Calculated properties

Ti7SiN8 [Fm-3m], dilute V solute; r2SCAN (remark: it replaces Si); dissolution energy at saturation -2.13 eV; misfit volume ΔV 1.8 Å³ per solute atom; solute magnetic moment 1.0 Bohr magnetons
Nb3Si [I-4, no. 82], isolated Sb impurity; r2SCAN (remark: it replaces Si); dissolution energy at saturation 0.81 eV; misfit volume ΔV 9.2 Å³ per solute atom
Ni3Sn4 [C2/m], dilute Sb solute; r2SCAN (remark: it replaces Sn); dissolution energy at saturation 0.17 eV; misfit volume ΔV 0.7 Å³ per solute atom
L10 FePt, isolated Rh impurity; r2SCAN (remark: it replaces Pt); dissolution energy at saturation 0.03 eV; misfit volume ΔV -0.7 Å³ per solute atom; solute magnetic moment 0.8 Bohr magnetons
τ-boride U2Co21B6, isolated Te impurity; r2SCAN (remark: it replaces U); dissolution energy at saturation 2.30 eV; misfit volume ΔV 0.7 Å³ per solute atom
L10-ordered MnIr, isolated Ag impurity; r2SCAN (remark: it replaces Ir); dissolution energy at saturation 0.71 eV; misfit volume ΔV 5.0 Å³ per solute atom
TiNbN2 [P4/mmm], dilute Sc solute; r2SCAN (remark: it replaces Nb); dissolution energy at saturation -0.25 eV; misfit volume ΔV 0.5 Å³ per solute atom
Ti2Ge3Si [Pmma, no. 51], isolated V impurity; r2SCAN (remark: it replaces Ti); dissolution energy at saturation 0.95 eV; misfit volume ΔV -3.3 Å³ per solute atom
B33 TiNi [Cmcm], dilute V solute; r2SCAN (remark: it replaces Ti); dissolution energy at saturation 0.52 eV; misfit volume ΔV -2.3 Å³ per solute atom; solute magnetic moment 1.2 Bohr magnetons
NiSi2 [Fm-3m], dilute Al solute; r2SCAN (remark: it replaces Si); dissolution energy at saturation -0.17 eV; misfit volume ΔV 0.1 Å³ per solute atom
MnP-type PtSi, isolated Ag impurity; r2SCAN (remark: it replaces Si); dissolution energy at saturation 0.08 eV; misfit volume ΔV 2.9 Å³ per solute atom
Mn7Pd9 [I4/mmm, no. 139], isolated Rh impurity; r2SCAN (remark: it replaces Pd); dissolution energy at saturation 0.22 eV; misfit volume ΔV -1.2 Å³ per solute atom
Zr6RhTe2 [P-62m], dilute Pt solute; r2SCAN (remark: it replaces Rh); dissolution energy at saturation -0.04 eV; misfit volume ΔV 1.5 Å³ per solute atom
Zr2Fe3Si [P63/mmc, no. 194], isolated Ba impurity; r2SCAN (remark: it replaces Zr); dissolution energy at saturation 4.07 eV; misfit volume ΔV 11.4 Å³ per solute atom
Cu2Sb-type MnAlGe [P4/nmm], dilute Cr solute; r2SCAN (remark: it replaces Mn); dissolution energy at saturation -0.02 eV; misfit volume ΔV 0.6 Å³ per solute atom; solute magnetic moment 1.8 Bohr magnetons
MnP-type NiSi [Pnma], dilute In solute; r2SCAN (remark: it replaces Si); dissolution energy at saturation 0.93 eV; misfit volume ΔV 8.4 Å³ per solute atom
tetragonal W5Si3, isolated In impurity; r2SCAN (remark: it replaces Si); dissolution energy at saturation 2.24 eV; misfit volume ΔV 8.3 Å³ per solute atom
TaAs [I41md], dilute Zr solute; r2SCAN (remark: it replaces Ta); dissolution energy at saturation 0.40 eV; misfit volume ΔV 5.3 Å³ per solute atom
ZrTi3N4 [Pm-3m, no. 221], isolated Mg impurity; r2SCAN (remark: it replaces Zr); dissolution energy at saturation -0.11 eV; misfit volume ΔV -5.7 Å³ per solute atom
awaruite (FeNi3), isolated Al impurity; r2SCAN (remark: it replaces Fe); dissolution energy at saturation 0.07 eV; misfit volume ΔV 0.5 Å³ per solute atom
Ti2GeSi [P21/m, no. 11], isolated Bi impurity; r2SCAN (remark: it replaces Ge); dissolution energy at saturation 2.53 eV; misfit volume ΔV 12.6 Å³ per solute atom
Tm6Cu16Al7 [Fm-3m, no. 225], isolated Si impurity; r2SCAN (remark: it replaces Al); dissolution energy at saturation 0.20 eV; misfit volume ΔV -3.9 Å³ per solute atom
Mn5SiB2 [I4/mcm, no. 140], isolated Sn impurity; r2SCAN (remark: it replaces Si); dissolution energy at saturation 1.97 eV; misfit volume ΔV 12.7 Å³ per solute atom; solute magnetic moment -0.1 Bohr magnetons
purple plague (AuAl2) [Fm-3m], dilute Ba solute; r2SCAN (remark: it replaces Al); dissolution energy at saturation 4.01 eV; misfit volume ΔV 30.5 Å³ per solute atom; maximum binding energy between the solute and a neighbouring vacancy 2.11 eV